First-principles data

r2SCAN+rVV10 gives PbSnTe₃ [Pnma, No. 62] a volume of the conventional unit cell of 671.2 Å³, a number of atoms in the cell of 20 and a volume per atom of 33.56 Å³.

PET-MAD-S 1.6 (machine-learned potential) predicts that Cd₂Hg₂SSe₃ [P3m1, No. 156] has a unit cell volume of 227.3 Å³ and a number of formula units Z of 1.

r2SCAN+D3(BJ) gives PbZrBr₆ [P312, No. 149] a volume of the conventional unit cell (Z = 1) of 280.4 Å³.

r2SCAN+rVV10 gives Cs₃OBr [P6₃/mmc, No. 194] a volume of the unit cell (10 atoms) of 359.5 Å³.

PET-OMat-S (machine-learned potential) gives Ba₂Mg₄SbAsBi₂ [Cm, No. 8] a cell volume of 653.9 Å³ and a number of atoms in the cell of 20.

r2SCAN+D3(BJ) gives MoReSe2Te2 [P3m1] a unit cell volume of 137.4 Å³ and a number of atoms in the cell of 6.

r2SCAN-L predicts that Si₃CGe₂ [I4̄m2, No. 119] has a volume of the conventional unit cell of 205.8 Å³ and a number of formula units Z of 2.

r2SCAN+rVV10 predicts that CsK₅Mg₆F₁₈ [P4/mmm, No. 123] has a cell volume (30 atoms) of 384.3 Å³.

GFN1-xTB (tight binding) predicts that Sn [I4/mmm, No. 139] has a unit cell volume of 289.7 Å³, a number of atoms in the cell of 8 and a volume per atom of 36.21 Å³.

PBEsol gives Sn₂GePb [C2/m, No. 12] a unit cell volume (Z = 4) of 529.8 Å³ and a volume per atom of 33.12 Å³.

r²SCAN gives Mn2SnBi [Pnma] a unit cell volume of 360.2 Å³ and a number of formula units Z of 4.

r²SCAN predicts that LiBaInAs₂ [I4̄m2, No. 119] has a volume of the conventional unit cell of 252.6 Å³ and a number of formula units Z of 2.

MACE-MPA-0 (machine-learned potential) gives BaSnHfZrO₆ [R3m, No. 160] a volume of the conventional unit cell (hexagonal axes) of 456.4 Å³, a number of formula units Z of 3 and a volume per atom of 15.21 Å³.

r²SCAN predicts that AcFe₅As₃ [P2₁/m, No. 11] has a cell volume (Z = 2) of 310.0 Å³.

PBE+U gives Ti₂CrMnO₆ [P1, No. 1] a cell volume V of 112.1 Å³ and a number of formula units Z of 1.

optB88-vdW predicts that KPF6 [R-3] has a volume of the unit cell (hexagonal axes, Z = 3) of 304.9 Å³.

r2SCAN+rVV10 gives La₁₂Co₅Ru [C2/m, No. 12] a unit cell volume (Z = 2) of 1080 Å³.

r²SCAN predicts that Ti₂RuO₆ [Cmmm, No. 65] has a unit-cell volume (Z = 4) of 377.6 Å³.

r²SCAN gives LiCu₃V₄O₁₂ [R3, No. 146] a volume of the unit cell (hexagonal axes, 60 atoms) of 586.2 Å³.

PET-MAD-S 1.6 (machine-learned potential) predicts that WRu₂Pt [Fm3̄m, No. 225] has a conventional cell volume (16 atoms) of 234.6 Å³.

PBEsol gives rock-salt SnS [Fm3̄m, No. 225] a unit cell volume (8 atoms) of 188.2 Å³.

PBEsol predicts that SrSnTeO₆ [P312, No. 149] has a unit cell volume (9 atoms) of 131.6 Å³.

PET-OMAD-S (machine-learned potential) gives Au₃Bi₂ [P3̄m1, No. 164] (remark: doubtful: it relaxed to a cell whose proportions differ from the given one's by over 8%) a unit cell volume of 117.1 Å³ and a number of formula units Z of 1.

r²SCAN predicts that Tl2Cu2O3 [C2/m] has a cell volume of 244.9 Å³ and a number of formula units Z of 2.